crystal, space group, theory, remark, highest phonon wavenumber at q = 0 (without LO–TO splitting) [1/cm]
BiInMoO6, P-31c, r2SCAN, has imaginary modes; without LO-TO splitting, 736